compound, space group, method, result
simple cubic Ge, Pm-3m, SCAN, unit-cell volume (1 atom) 19.11 Å³; volume per atom 19.11 Å³
Cd2Zn2SeTe3, Cm, DFT (PBEsol), unit-cell volume 469.9 Å³; number of formula units Z 2
Rb3Au3Sn2, R-3m, r2SCAN meta-GGA, "unit cell volume (hexagonal axes, Z = 3) 929.3 Å³"
Cu2HgSnS4, I-42m, PBEsol+D3(BJ), cell volume V 329.1 Å³; number of atoms in the cell 16; volume per atom 20.57 Å³
Rb3I2ClF6, C2/m, DFT (PBEsol), volume of the unit cell (24 atoms) 664.3 Å³
Pb18MnTiO22, I4, HSE06+D3, volume of the unit cell (84 atoms) 1479 Å³; volume per atom 17.61 Å³
Cu2NiO3, P4_2/mmc, DFT-LDA, volume of the conventional unit cell (Z = 2) 119.7 Å³
Fe15Ni, Pm-3m, r2SCAN meta-GGA, unit-cell volume 186.1 Å³; number of atoms in the cell 16; volume per atom 11.63 Å³
Nb5W3, P4/mmm, r2SCAN meta-GGA, unit-cell volume 136.9 Å³; number of formula units Z 1; volume per atom 17.11 Å³
CeY2O5, Cm, r2SCAN meta-GGA, volume of the unit cell 467.5 Å³; number of atoms in the cell 32
Pr2Te4O11, C2/c, AM05, unit cell volume (68 atoms) 1066 Å³; volume per atom 15.68 Å³
Ti6AgHg, Pm-3, r2SCAN+rVV10, cell volume V (8 atoms) 135.0 Å³